[r2SCAN+rVV10] PdSb2S4 in P21/c: electrons per atom (filled shells, Pd 4d) = 8.9, band centre from the valence band top (filled shells, Pd 4d) = -2.91 eV, electrons per atom (filled shells, Sb 5s) = 1.8, band centre from the valence band top (filled shells, Sb 5s) = -8.60 eV, electrons per atom (filled shells, Sb 5p) = 2.4, electrons per atom (filled shells, S 3p) = 4.5
[DFT (r2SCAN)] Ba2Rh2Sn3 in C2/m: electrons per atom (filled shells, Ba 5p) = 6.0, band centre from the Fermi level (filled shells, Ba 5p) = -14.07 eV, electrons per atom (filled shells, Rh 4d) = 8.6, band centre from the Fermi level (filled shells, Rh 4d) = -2.15 eV, electrons per atom (filled shells, Sn 5s) = 1.5, band centre from the Fermi level (filled shells, Sn 5s) = -7.54 eV
[r2SCAN+rVV10] C36H26Cd2Cl4N8 in P-1: electrons per atom (filled shells, H 1s) = 0.7, band centre from the valence band top (filled shells, H 1s) = -6.34 eV, electrons per atom (filled shells, Cl 3p) = 5.7, band centre from the valence band top (filled shells, Cl 3p) = -1.75 eV
[DFT (r2SCAN)] Ba6In5N in R-3c: electrons per atom (filled shells, Ba 5p) = 6.0, band centre from the Fermi level (filled shells, Ba 5p) = -14.12 eV, electrons per atom (filled shells, In 5s) = 1.4, band centre from the Fermi level (filled shells, In 5s) = -4.95 eV, electrons per atom (filled shells, In 5p) = 2.6, band centre from the Fermi level (filled shells, In 5p) = -1.50 eV
[DFT (r2SCAN)] LaBe3As3 in Pnma: electrons per atom (filled shells, La 5d) = 1.8, electrons per atom (filled shells, La 4f) = 0.2, band centre from the Fermi level (filled shells, La 4f) = -1.97 eV, electrons per atom (filled shells, As 4s) = 1.3, band centre from the Fermi level (filled shells, As 4s) = -11.09 eV, electrons per atom (filled shells, As 4p) = 3.6
[DFT (r2SCAN)] Sc8Rh in I4/mmm: electrons per atom (filled shells, Sc 3d) = 1.9, band centre from the Fermi level (filled shells, Sc 3d) = -1.07 eV, electrons per atom (filled shells, Rh 4d) = 8.4, band centre from the Fermi level (filled shells, Rh 4d) = -2.75 eV
[DFT (r2SCAN)] SrNi6Ga4 in P-6m2: electrons per atom (filled shells, Ni 3d) = 8.9, band centre from the Fermi level (filled shells, Ni 3d) = -1.83 eV, electrons per atom (filled shells, Ga 4s) = 1.3, band centre from the Fermi level (filled shells, Ga 4s) = -6.87 eV, electrons per atom (filled shells, Ga 4p) = 2.5, band centre from the Fermi level (filled shells, Ga 4p) = -3.44 eV
[DFT (r2SCAN)] MnCu3 in I4/mmm: electrons per atom (filled shells, Mn 3d) = 5.6, band centre from the Fermi level (filled shells, Mn 3d) = -3.27 eV, electrons per atom (filled shells, Cu 3d) = 9.8, band centre from the Fermi level (filled shells, Cu 3d) = -3.27 eV
[DFT (r2SCAN)] Ni2Sn2Sb in P21/m: electrons per atom (filled shells, Sb 5s) = 1.7, band centre from the Fermi level (filled shells, Sb 5s) = -9.72 eV, electrons per atom (filled shells, Sb 5p) = 3.3, band centre from the Fermi level (filled shells, Sb 5p) = -4.06 eV
[DFT (r2SCAN)] RhZn3Ga in P213: electrons per atom (filled shells, Ga 4p) = 3.0, band centre from the Fermi level (filled shells, Ga 4p) = -4.28 eV
[r2SCAN+rVV10] Ag2GeTeS2 in Imm2: electrons per atom (filled shells, Ag 4d) = 9.8, band centre from the valence band top (filled shells, Ag 4d) = -3.63 eV, electrons per atom (filled shells, Ge 4s) = 1.3, band centre from the valence band top (filled shells, Ge 4s) = -10.28 eV, electrons per atom (filled shells, Ge 4p) = 2.3, electrons per atom (filled shells, Te 5s) = 1.8
[DFT (r2SCAN)] SrRhIr in Imma: electrons per atom (filled shells, Rh 4d) = 8.5, band centre from the Fermi level (filled shells, Rh 4d) = -1.95 eV, electrons per atom (filled shells, Ir 5d) = 8.1, band centre from the Fermi level (filled shells, Ir 5d) = -2.41 eV